Calculations on InTi$_3$N$_3$ (No. 47) with DFT-r2SCAN yield a total spin moment of 0.00 μB per formula unit.

With DFT-r2SCAN, we obtain for Zr₂GaInTe₂ (P4̄m2) a total spin moment of 0.00 μB per formula unit.

Calculations on Hf$_4$RhCu (No. 123) with r²SCAN+rVV10 yield a total spin moment of 0.00 μB per formula unit.

With DFT-HSE06, we obtain for CrMnO$_4$ (No. 65) (remark: other calculations of this phase find no net moment) a total spin moment of 1.00 μB per formula unit.